{"compound": "Mg4ZnIn3", "space_group": "P4/mmm, No. 123", "method": "r2SCAN", "partial DOS of Zn 3d states at EF per eV and Zn atom": 0.005, "partial DOS of In 5s states at EF per eV and In atom": 0.092, "partial DOS of In 5p states at EF per eV and In atom": 0.40}
{"compound": "cubic UNi2Sn", "method": "r2SCAN", "partial DOS of U 6d states at EF per eV and U atom": 0.47, "partial DOS of U 5f states at EF per eV and U atom": 2.42, "partial DOS of Ni 3d states at EF per eV and Ni atom": 0.79, "partial DOS of Sn 5s states at EF per eV and Sn atom": 0.006, "partial DOS of Sn 5p states at EF per eV and Sn atom": 0.44}
{"compound": "CaMnCoSi2", "space_group": "I-4m2, No. 119", "method": "r2SCAN", "partial DOS of Ca 3d states at EF per eV and Ca atom": 0.17, "partial DOS of Mn 3d states at EF per eV and Mn atom": 0.36, "partial DOS of Co 3d states at EF per eV and Co atom": 0.56, "partial DOS of Si 3p states at EF per eV and Si atom": 0.16}
{"compound": "ZrCuAg2", "space_group": "Pmm2", "method": "r2SCAN", "partial DOS of Zr 4d states at EF per eV and Zr atom": 1.01, "partial DOS of Cu 3d states at EF per eV and Cu atom": 0.096, "partial DOS of Ag 4d states at EF per eV and Ag atom": 0.039}
{"compound": "Y6ZnTe5", "space_group": "C2/m, No. 12", "method": "r2SCAN+rVV10", "partial DOS of Y 4d states at EF per eV and Y atom": 0.60, "partial DOS of Zn 3d states at EF per eV and Zn atom": 0.028, "partial DOS of Te 5s states at EF per eV and Te atom": 0.004, "partial DOS of Te 5p states at EF per eV and Te atom": 0.064}
{"compound": "CaPt7Bi2P2", "space_group": "I4/mmm, No. 139", "method": "r2SCAN", "partial DOS of Ca 3d states at EF per eV and Ca atom": 0.30, "partial DOS of Pt 5d states at EF per eV and Pt atom": 0.25, "partial DOS of Bi 6s states at EF per eV and Bi atom": 0.055, "partial DOS of Bi 6p states at EF per eV and Bi atom": 0.52, "partial DOS of P 3p states at EF per eV and P atom": 0.43}
{"compound": "NiPd2Bi4", "space_group": "C2/m, No. 12", "method": "r2SCAN", "partial DOS of Ni 3d states at EF per eV and Ni atom": 0.61, "partial DOS of Pd 4d states at EF per eV and Pd atom": 0.20, "partial DOS of Bi 6s states at EF per eV and Bi atom": 0.047, "partial DOS of Bi 6p states at EF per eV and Bi atom": 0.48}
{"compound": "Ga3Al7", "space_group": "C2/m", "method": "r2SCAN", "partial DOS of Ga 4s states at EF per eV and Ga atom": 0.12, "partial DOS of Ga 4p states at EF per eV and Ga atom": 0.23, "partial DOS of Al 3p states at EF per eV and Al atom": 0.22}
{"compound": "LuCu2", "space_group": "Imma, No. 74", "method": "r2SCAN", "partial DOS of Lu 5d states at EF per eV and Lu atom": 0.84, "partial DOS of Lu 4f states at EF per eV and Lu atom": 0.002, "partial DOS of Cu 3d states at EF per eV and Cu atom": 0.072}
{"compound": "Mg7Rh3", "space_group": "C2/m, No. 12", "method": "r2SCAN", "partial DOS of Rh 4d states at EF per eV and Rh atom": 0.59}
{"compound": "TmAlSi", "space_group": "Cmcm, No. 63", "method": "r2SCAN", "partial DOS of Tm 5d states at EF per eV and Tm atom": 0.37, "partial DOS of Al 3p states at EF per eV and Al atom": 0.094, "partial DOS of Si 3p states at EF per eV and Si atom": 0.21}
{"compound": "CrZr3Se8", "space_group": "R-3m, No. 166", "method": "r2SCAN+rVV10", "partial DOS of Cr 3d states at EF per eV and Cr atom": 0.43, "partial DOS of Zr 4d states at EF per eV and Zr atom": 0.092, "partial DOS of Se 4p states at EF per eV and Se atom": 0.46}
{"compound": "ScCo2Ni4", "space_group": "I4/mmm, No. 139", "method": "r2SCAN", "partial DOS of Sc 3d states at EF per eV and Sc atom": 0.51, "partial DOS of Co 3d states at EF per eV and Co atom": 0.92, "partial DOS of Ni 3d states at EF per eV and Ni atom": 1.18}
{"compound": "MoAl3", "space_group": "C2/m", "method": "r2SCAN", "partial DOS of Mo 4d states at EF per eV and Mo atom": 0.038, "partial DOS of Al 3p states at EF per eV and Al atom": 0.015}
{"compound": "NbPd2Se3", "space_group": "P21/m", "method": "r2SCAN+rVV10", "partial DOS of Pd 4d states at EF per eV and Pd atom": 0.59, "partial DOS of Nb 4d states at EF per eV and Nb atom": 0.42, "partial DOS of Se 4p states at EF per eV and Se atom": 0.53}
{"compound": "CuAsBr", "space_group": "R-3m, No. 166", "method": "r2SCAN+rVV10", "partial DOS of Cu 3d states at EF per eV and Cu atom": 0.032, "partial DOS of As 4s states at EF per eV and As atom": 0.007, "partial DOS of As 4p states at EF per eV and As atom": 0.030, "partial DOS of Br 4p states at EF per eV and Br atom": 0.028}
{"compound": "Hf2AlGe3", "space_group": "Amm2, No. 38", "method": "r2SCAN", "partial DOS of Hf 5d states at EF per eV and Hf atom": 0.42, "partial DOS of Al 3p states at EF per eV and Al atom": 0.12, "partial DOS of Ge 4s states at EF per eV and Ge atom": 0.014, "partial DOS of Ge 4p states at EF per eV and Ge atom": 0.10}
{"compound": "Sr3Au3Sn8", "space_group": "C2/m, No. 12", "method": "r2SCAN", "partial DOS of Sr 4d states at EF per eV and Sr atom": 0.26, "partial DOS of Au 5d states at EF per eV and Au atom": 0.077, "partial DOS of Sn 5s states at EF per eV and Sn atom": 0.065, "partial DOS of Sn 5p states at EF per eV and Sn atom": 0.33}
{"compound": "ordered Ba0.2Sr0.8In", "space_group": "P4/mmm, No. 123", "method": "r2SCAN", "partial DOS of Ba 5d states at EF per eV and Ba atom": 0.18, "partial DOS of Sr 4d states at EF per eV and Sr atom": 0.17, "partial DOS of In 5s states at EF per eV and In atom": 0.028, "partial DOS of In 5p states at EF per eV and In atom": 0.25}
{"compound": "Nb2BC", "space_group": "Cmcm", "method": "r2SCAN", "partial DOS of Nb 4d states at EF per eV and Nb atom": 0.55, "partial DOS of B 2p states at EF per eV and B atom": 0.066, "partial DOS of C 2p states at EF per eV and C atom": 0.13}
{"compound": "Ba2SbAs2", "space_group": "P4/mbm, No. 127", "method": "r2SCAN+rVV10", "partial DOS of Ba 5d states at EF per eV and Ba atom": 0.31, "partial DOS of Sb 5s states at EF per eV and Sb atom": 0.041, "partial DOS of Sb 5p states at EF per eV and Sb atom": 1.10, "partial DOS of As 4s states at EF per eV and As atom": 0.063, "partial DOS of As 4p states at EF per eV and As atom": 0.39}
{"compound": "Ca3Cu3Ag", "space_group": "C2/m, No. 12", "method": "r2SCAN", "partial DOS of Ca 3d states at EF per eV and Ca atom": 0.46, "partial DOS of Cu 3d states at EF per eV and Cu atom": 0.062, "partial DOS of Ag 4d states at EF per eV and Ag atom": 0.035}
{"compound": "Sr2MgCu4Sn3", "space_group": "P-4m2, No. 115", "method": "r2SCAN", "partial DOS of Sr 4d states at EF per eV and Sr atom": 0.58, "partial DOS of Cu 3d states at EF per eV and Cu atom": 0.10, "partial DOS of Sn 5s states at EF per eV and Sn atom": 0.034, "partial DOS of Sn 5p states at EF per eV and Sn atom": 0.53}
{"compound": "Zr2IrAs", "space_group": "P21/m, No. 11", "method": "r2SCAN", "partial DOS of Zr 4d states at EF per eV and Zr atom": 0.78, "partial DOS of Ir 5d states at EF per eV and Ir atom": 0.30, "partial DOS of As 4s states at EF per eV and As atom": 0.013, "partial DOS of As 4p states at EF per eV and As atom": 0.12}
{"compound": "PdAuAl2", "space_group": "P4/mmm, No. 123", "method": "r2SCAN", "partial DOS of Pd 4d states at EF per eV and Pd atom": 0.12, "partial DOS of Au 5d states at EF per eV and Au atom": 0.060, "partial DOS of Al 3p states at EF per eV and Al atom": 0.21}
{"compound": "IrPtGe2", "space_group": "Pmc21, No. 26", "method": "r2SCAN", "partial DOS of Ir 5d states at EF per eV and Ir atom": 0.17, "partial DOS of Pt 5d states at EF per eV and Pt atom": 0.095, "partial DOS of Ge 4s states at EF per eV and Ge atom": 0.024, "partial DOS of Ge 4p states at EF per eV and Ge atom": 0.11}
{"compound": "Ti5MoIr6", "space_group": "Immm, No. 71", "method": "r2SCAN", "partial DOS of Ti 3d states at EF per eV and Ti atom": 0.45, "partial DOS of Mo 4d states at EF per eV and Mo atom": 0.61, "partial DOS of Ir 5d states at EF per eV and Ir atom": 0.18}
{"compound": "La3ZnIn3", "space_group": "C2/m, No. 12", "method": "r2SCAN", "partial DOS of La 5d states at EF per eV and La atom": 0.83, "partial DOS of La 4f states at EF per eV and La atom": 0.064, "partial DOS of Zn 3d states at EF per eV and Zn atom": 0.008, "partial DOS of In 5s states at EF per eV and In atom": 0.016, "partial DOS of In 5p states at EF per eV and In atom": 0.31}
{"compound": "RhPd2Pt", "space_group": "P63/mmc, No. 194", "method": "r2SCAN", "partial DOS of Rh 4d states at EF per eV and Rh atom": 1.48, "partial DOS of Pd 4d states at EF per eV and Pd atom": 1.11, "partial DOS of Pt 5d states at EF per eV and Pt atom": 0.99}
{"compound": "Ca3IrAg", "space_group": "Fmmm, No. 69", "method": "r2SCAN", "partial DOS of Ca 3d states at EF per eV and Ca atom": 0.34, "partial DOS of Ir 5d states at EF per eV and Ir atom": 0.19, "partial DOS of Ag 4d states at EF per eV and Ag atom": 0.024}
{"compound": "SrAg2Au3", "space_group": "P6/mmm, No. 191", "method": "r2SCAN", "partial DOS of Sr 4d states at EF per eV and Sr atom": 0.46, "partial DOS of Ag 4d states at EF per eV and Ag atom": 0.046, "partial DOS of Au 5d states at EF per eV and Au atom": 0.10}
{"compound": "La4Pd12As", "space_group": "Im-3m, No. 229", "method": "r2SCAN", "partial DOS of La 5d states at EF per eV and La atom": 0.21, "partial DOS of La 4f states at EF per eV and La atom": 0.026, "partial DOS of Pd 4d states at EF per eV and Pd atom": 0.098, "partial DOS of As 4s states at EF per eV and As atom": 0.008, "partial DOS of As 4p states at EF per eV and As atom": 0.39}